Computed values

When AuGa on InP(110) is calculated with r2SCAN meta-GGA, the interfacial energy is 0.65 J m-2.
We ran r2SCAN meta-GGA on La2FeC2 (C2/m) and found that its mean atomic volume is 18 Å³ per atom.
When Y₂ScInN₄ (C2, no. 5) is calculated with r2SCAN meta-GGA, the ΔEf is -1.5 eV atom⁻¹.
We ran r2SCAN meta-GGA on the (02-21) surface of Ca2Al3Sn (R-3m) and found that its work function φ is 3.5 eV.